{"compound": "HfO2", "space_group": "Pca21", "system": "Sc on Hf's site next to Zr on Hf's site", "method": "HSE", "remark": "the host may rearrange around Sc_Hf(+1)", "binding energy (positive if they attract) (Sc_Hf(+1) + Zr_Hf(0) → Sc_Hf–Zr_Hf(+1)) [eV]": -0.04}